AgSbSn in F4̄3m, no. 216 was studied in r2SCAN+rVV10, where its DOS at EF with SOC equals 0.24 per eV per atom.
CSc₄Sn₂ in I4/mmm, no. 139 was studied in DFT-r2SCAN, where its DOS at EF with SOC equals 0.06 per eV per atom.
Hf9W4Co in P63/mmc was studied in DFT-r2SCAN, where its DOS at EF with SOC equals 0.94 per eV per atom and its cohesive energy with SOC equals 6.49 eV/atom.
Ti2TaB4 in Immm was studied in DFT-r2SCAN, where its DOS at EF with SOC equals 0.28 per eV per atom and its cohesive energy with SOC equals 6.89 eV/atom.
HNp₃S₆ in Cmc2₁, no. 36 was studied in DFT-r2SCAN, where its DOS at EF with SOC equals 0.44 per eV per atom.
AuPtSn₂Sr in P4/nmm, no. 129 was studied in DFT-r2SCAN, where its DOS at EF with SOC equals 0.38 per eV per atom.
Within r2SCAN+rVV10, K2U2TiTe6 in C2/m is found to have a DOS at EF with SOC of 0.39 per eV per atom.
Within r2SCAN+rVV10, IrBrCl3 in Cc is found to have a DOS at EF with SOC of 0.46 per eV per atom.
Within r2SCAN+rVV10, GeSi₂Te₃Y₆ in C2/m, no. 12 is found to have a DOS at EF with SOC of 0.11 per eV per atom.
Within r2SCAN+rVV10, BaCu₃Te₃ in P6₃/m, no. 176 is found to have a DOS at EF with SOC of 0.48 per eV per atom.
Au₄InLa₂Si₃ in P4̄m2, no. 115 was studied in DFT-r2SCAN, where its DOS at EF with SOC equals 0.33 per eV per atom.
Within DFT-r2SCAN, AgAuZn in P6̄m2, no. 187 is found to have a DOS at EF with SOC of 0.27 per eV per atom.
Within r2SCAN+rVV10, CrNbTe₄ in P2/m, no. 10 is found to have a DOS at EF with SOC of 0.29 per eV per atom.
Within DFT-r2SCAN, Np₃S₈Th₅ in R3̄m, no. 166 is found to have a DOS at EF with SOC of 0.55 per eV per atom.
AuCa₂P₂ in C2/m, no. 12 was studied in DFT-r2SCAN, where its DOS at EF with SOC equals 0.08 per eV per atom.
Within DFT-r2SCAN, TeZr₂ in Pnma, no. 62 is found to have a DOS at EF with SOC of 0.63 per eV per atom.
Co₂IrSc₅ in I4/mcm, no. 140 was studied in DFT-r2SCAN, where its DOS at EF with SOC equals 0.64 per eV per atom and its cohesive energy with SOC equals 4.89 eV/atom.
PSc₂Te in R3m, no. 160 was studied in DFT-r2SCAN, where its DOS at EF with SOC equals 0.53 per eV per atom.
Within r2SCAN+rVV10, Sc₃Te₂Y in C2/m, no. 12 is found to have a DOS at EF with SOC of 0.42 per eV per atom.
Within DFT-r2SCAN, FeHf₅Sb₃ in P6̄2m, no. 189 is found to have a DOS at EF with SOC of 0.53 per eV per atom.
HfPd9Sb2 in P4/mmm was studied in DFT-r2SCAN, where its DOS at EF with SOC equals 0.49 per eV per atom.
Within DFT-r2SCAN, TiTaCrCo in F-43m is found to have a DOS at EF with SOC of 0.36 per eV per atom and a cohesive energy with SOC of 5.17 eV/atom.
Within r2SCAN+U, Tl2FeRhO6 in R3 is found to have a DOS at EF with SOC of 0.04 per eV per atom.
Within r2SCAN+rVV10, Ag₂AuSbSe₄ in I4̄, no. 82 is found to have a DOS at EF with SOC of 0.016 per eV per atom.